Mn3Ga4 (#71) was studied in MACE-MPA-0 (machine-learned potential), where its wavenumber of the lowest-lying optical phonon at the Brillouin zone centre (negative if imaginary) equals 41.67 cm⁻¹.
SrIrZn2 (#160) (-1.5% biaxial strain in the (0001) plane) was studied in DFT (PBEsol), where its wavenumber of the lowest-lying optical phonon at the Brillouin zone centre (negative if imaginary) equals 70.25 cm⁻¹.
Hf3Ge2SiN8 (R3m) was studied in SevenNet-0 (machine-learned potential), where its wavenumber of the lowest-lying optical phonon at the Brillouin zone centre (negative if imaginary) equals 48.63 cm⁻¹.
Within DFT-LDA, Ga3NAs2 (#156) is found to have a wavenumber of the lowest-lying optical phonon at the Brillouin zone centre (negative if imaginary) of 52.70 cm⁻¹.
GeSiC3 (R-3m) was studied in rev-vdW-DF2, where its wavenumber of the lowest-lying optical phonon at the Brillouin zone centre (negative if imaginary) equals 111.8 cm⁻¹.
IrBiP (#14) was studied in PET-OMat-S (machine-learned potential), where its wavenumber of the lowest-lying optical phonon at the Brillouin zone centre (negative if imaginary) equals 67.93 cm⁻¹.
GeMo3C3Sn (#38) was studied in PET-OMat-S (machine-learned potential), where its wavenumber of the lowest-lying optical phonon at the Brillouin zone centre (negative if imaginary) equals 75.42 cm⁻¹.
Within DFT-LDA, AgIn3P2Se2 (P-4m2) is found to have a wavenumber of the lowest-lying optical phonon at the Brillouin zone centre (negative if imaginary) of 24.86 cm⁻¹.
Within DFT-LDA, Bi2Se2IBr (#6) (+0.8% uniaxial strain along [001]) is found to have a wavenumber of the lowest-lying optical phonon at the Brillouin zone centre (negative if imaginary) of 40.46 cm⁻¹.
HfSSe (P3m1) (-2.4% biaxial strain in the (0001) plane) was studied in r²SCAN+D3(BJ), where its wavenumber of the lowest-lying optical phonon at the Brillouin zone centre (negative if imaginary) equals 18.72 cm⁻¹.
TeAsCl (#186) (+1.2% uniaxial strain along [1-100]) was studied in r²SCAN+D3(BJ), where its wavenumber of the lowest-lying optical phonon at the Brillouin zone centre (negative if imaginary) equals 24.48 cm⁻¹.
ordered SnS0.5Se0.5 (#141) was studied in r2SCAN meta-GGA, where its wavenumber of the lowest-lying optical phonon at the Brillouin zone centre (negative if imaginary) equals -90.70 cm⁻¹.
GdSnAl3 (#107) (on the lattice of GdGaAl3) was studied in HSE06 hybrid DFT, where its wavenumber of the lowest-lying optical phonon at the Brillouin zone centre (negative if imaginary) equals 62.47 cm⁻¹.
Li4RaSb2 (R-3m) (+1% biaxial strain in the (0001) plane, other dimensions held) was studied in PET-MAD-S 1.6 (machine-learned potential), where its wavenumber of the lowest-lying optical phonon at the Brillouin zone centre (negative if imaginary) equals 43.37 cm⁻¹.
Within DFT (PBEsol), SrCdOSe (#186) (on the lattice of BaCdOSe) is found to have a wavenumber of the lowest-lying optical phonon at the Brillouin zone centre (negative if imaginary) of 32.18 cm⁻¹.
Rb2KTlI4 (#10) was studied in DFT-LDA, where its wavenumber of the lowest-lying optical phonon at the Brillouin zone centre (negative if imaginary) equals 20.90 cm⁻¹.